DFT results

1. Al₂Am₂SiO₇ in P2₁: DFT (r2SCAN) μ0M 1.00 T, electron spin polarisation at εF 95 %
2. KTl₂InBr₆ in R3̄: hybrid DFT (HSE06) calculated band-gap energy 3.69 eV
3. hafnium disulphide (HfS₂) in Fd3̄m, (100) surface, HfS₂-terminated, with HfS₂ beneath, from the bulk band edges: hybrid DFT (HSE06) surface ionization potential 6.57 eV
4. AuMgBi in P3m1: hybrid DFT (HSE06) calculated band-gap energy 0.00 eV
5. tetragonal pentamolybdenum trisilicide, dilute Ta solute: DFT (r2SCAN) (remark: it replaces Mo; with a chemical potential of -0.31 eV for the replaced atom) enthalpy of dissolution of the solute from its elemental form -0.81 eV
6. BaSrPd₂Ga₂ in P3̄m1: DFT (r2SCAN) barium 5d density of states at the Fermi energy per eV per barium atom 0.68, strontium 4d density of states at the Fermi energy per eV per strontium atom 0.46, palladium 4d density of states at the Fermi energy per eV per palladium atom 0.21, gallium 4s density of states at the Fermi energy per eV per gallium atom 0.050, gallium 4p density of states at the Fermi energy per eV per gallium atom 0.92
7. Fe4AlGe in C2/m: DFT (r2SCAN) modulus of the germanium nuclear quadrupole coupling e²Qq/h 17.8 MHz, frequency of the uppermost Ge NQR line 2.96 MHz
8. Zr₅Te₄ in I4/m: DFT (r2SCAN) direction-averaged coefficient of linear thermal expansion (CLTE) at 300 K 10.9 10⁻⁶/K, linear thermal expansivity α averaged over the range 300–1000 K 11.4 10⁻⁶/K, fully quasi-harmonic thermal expansion coefficient at 300 K 11.5 10⁻⁶/K, electronic contribution to the thermal expansion coefficient 0.1 10⁻⁶/K, thermodynamic Gruneisen parameter (300 K) 1.47, thermal pressure slope αV·KT at 300 K 2.3 MPa/K